| compound | symmetry | theory | result |
|---|---|---|---|
| AlPd2Cu | No. 123 | DFT (PBEsol) | unit cell volume 53.63 Å³; number of formula units Z 1 |
| RbTi3TaSi6As2 | No. 38 | r2SCAN meta-GGA | unit-cell volume 449.5 Å³; number of formula units Z 2 |
| Pd4LiAg2 | No. 71 | r2SCAN meta-GGA | cell volume 214.2 Å³; number of formula units Z 2; volume per atom 15.30 Å³ |
| Hf2TiS4Se2 | No. 8 | MACE-MPA-0+D3(BJ) (machine-learned potential) | unit cell volume (Z = 2) 385.7 Å³ |
| elpasolite Cs2NaBiF6 | Fm-3m | MACE-MPA-0 (machine-learned potential) | unit cell volume 830.1 Å³; number of atoms in the cell 40 |
| Ni4Se3S | No. 31 | r2SCAN meta-GGA | unit-cell volume (16 atoms) 262.2 Å³ |
| Rb2RhO4 | No. 12 | r2SCAN meta-GGA | volume of the conventional unit cell (28 atoms) 560.0 Å³ |
| MgHg2S3 | No. 44 | r2SCAN+rVV10 | unit cell volume 293.6 Å³; number of atoms in the cell 12 |
| PrSc24In7S48 | No. 146 | r2SCANh | unit cell volume (hexagonal axes) 5174 Å³; number of formula units Z 3; volume per atom 21.56 Å³ |
| Na3TaS4 | No. 114 | r2SCAN meta-GGA | unit cell volume 370.4 Å³; number of formula units Z 2 |
| Sr4CuO5 | No. 87 | r2SCAN meta-GGA | cell volume V 313.3 Å³; number of atoms in the cell 20; volume per atom 15.67 Å³ |
| MnRh | No. 57 | DFT (PBE) | conventional cell volume (8 atoms) 109.4 Å³ |
| TiNbMoP3 | No. 146 | HSE06 hybrid DFT | unit cell volume (hexagonal axes, 18 atoms) 267.9 Å³ |
| Pt2BeGa | No. 225 | SevenNet-0 (machine-learned potential) | unit-cell volume 215.3 Å³; number of atoms in the cell 16 |
| Cu2Te | No. 164 | r2SCAN+rVV10 | cell volume V (Z = 2) 112.1 Å³ |
| EuBiO2Br2 | P4mm | r2SCAN+rVV10 | unit cell volume (Z = 1) 122.5 Å³; volume per atom 20.42 Å³ |